Crystal	Symmetry	Method	Remark	Enthalpy of mixing ΔH_mix from the Cmcm end members Sr₂Ga₃ and Sr₂Al₃ [meV/atom]
Sr₄Al₃Ga₃	Amm2, no. 38	AM05	doubtful: it includes the strain energy of another functional's geometry	-1.489